With HSE06 with spin–orbit coupling, we obtain for monoclinic InGa<sub>2</sub>Sb<sub>3</sub> in Cc a undoped conductivity over relaxation time (best conducting, 300 K) of 0.00032 ×10¹⁸ per Ω m s, a undoped conductivity over relaxation time (best conducting, 600 K) of 0.043 ×10¹⁸ per Ω m s, a undoped conductivity over relaxation time (best conducting, 900 K) of 0.27 ×10¹⁸ per Ω m s, a undoped conductivity over relaxation time (second, 300 K) of 0.00032 ×10¹⁸ per Ω m s, a undoped conductivity over relaxation time (second, 600 K) of 0.043 ×10¹⁸ per Ω m s and a undoped conductivity over relaxation time (second, 900 K) of 0.27 ×10¹⁸ per Ω m s. With DFT (r2SCAN), we obtain for orthorhombic Pd<sub>4</sub>PtIn in Cmmm an electrons per atom (filled shells, Pd 4d) of 9.3, a band centre from the Fermi level (filled shells, Pd 4d) of -2.53 eV, an electrons per atom (filled shells, Pt 5d) of 9.0, a band centre from the Fermi level (filled shells, Pt 5d) of -2.86 eV, an electrons per atom (filled shells, In 5s) of 1.1 and a band centre from the Fermi level (filled shells, In 5s) of -6.55 eV.